First-principles data

RbCuPdSe5 (P21/m) by an optimally tuned hybrid (PBE-based) -> tuned amount of Fock exchange in the short range 26.1 %, Wannier function spread (tuning orbital) 2.97 Å²